Calculated properties

Task: estimate the r2SCAN+rVV10 shifted to the HSE06 gap result for SrAgSBr (space group No. 166).
Answer: onset of direct absorption at 1 per μm 2.79 eV, computed onset above band gap 0.04 eV, onset of direct absorption at 10 per μm 4.11 eV, direct absorption at 589 nm 0.00 per μm and efficiency of an ideal solar cell 0.5 μm thick by direct absorption 7.1 %

Task: estimate the HSE06+D3 result for In2Se2BrI (space group No. 8).
Answer: computed band gap 2.33 eV

Task: estimate the DFT-r2SCAN result for Ag3(AsO4)2 (space group No. 1).
Answer: electron mass (at 15° from [101]) 2.7 m_e, electron mass (at 16° from [10−1]) 3.7 m_e and electron mass (at 2° from b) 11 m_e

Q: What does r2SCAN+rVV10 give for amorphous ZrLaON (23.4 at.% Zr, 15.6 at.% La, 42.7 at.% O and 18.3 at.% N) (remark: a learned potential made the glass)?
A: The harmonic heat capacity (100 K) is 0.170 J/(g K), the harmonic heat capacity (150 K) is 0.250 J/(g K), the harmonic heat capacity (200 K) is 0.309 J/(g K), the harmonic heat capacity (250 K) is 0.350 J/(g K), the harmonic heat capacity (300 K) is 0.379 J/(g K) and the harmonic heat capacity (400 K) is 0.415 J/(g K).